DFT results

Formula & Symmetry & Functional & Remark & Result \\
\hline
Cr4AgZnTe5Se3 & Cm & PBEsol+DMFT & - & calculated band gap 0.00 eV \\
HgCdTe2 & P3m1 & r2SCAN + SOC & The undoped crystal's own electrons and holes change the coefficient by 10 μV/K or more up to 10¹⁹ per cm³ at 300 K, up to 10¹⁹ at 600 K and up to 10²⁰ at 900 K, and the second set's often at heavier doping and lower temperature too. Those values, of which some even have their sign reversed, hang on the gap, and on giving electrons and holes the same relaxation time. r2SCAN usually makes a gap too narrow. HSE06 gives these bands a gap of 0.34 eV & undoped conductivity over relaxation time (a, 300 K) 0.28 ×10¹⁸ per Ω m s; undoped conductivity over relaxation time (a, 600 K) 0.95 ×10¹⁸ per Ω m s; undoped conductivity over relaxation time (a, 900 K) 1.9 ×10¹⁸ per Ω m s; undoped conductivity over relaxation time (c, 300 K) 0.20 ×10¹⁸ per Ω m s; undoped conductivity over relaxation time (c, 600 K) 0.73 ×10¹⁸ per Ω m s; undoped conductivity over relaxation time (c, 900 K) 1.5 ×10¹⁸ per Ω m s \\
amorphous Si67Al17Sr16 oxide & - & r2SCAN with HSE06's shift & a learned potential made the glass & calculated Tauc gap 6.599 eV; refractive index at 633 nm 1.542 \\
BaCoAl4Si2 & P4/mmm & r2SCAN meta-GGA & - & plasma frequency 3.38 eV; rms Fermi velocity 5.27 ×10⁵ m/s; resistivity times mean free path 25.1 ×10⁻¹⁶ Ω m²; lowest plasma frequency 3.23 eV; highest plasma frequency 3.46 eV; resistivity times mean free path along best axis 23.8 ×10⁻¹⁶ Ω m² \\